Ba6Y2Ti4O17 in P63/mmc by r2SCAN => G-modulus 56.2 GPa, elastic modulus 144 GPa, Poisson's ratio (μ) 0.29, D_calc 5.37 g/cm³, bulk modulus B 111 GPa, A_U 0.21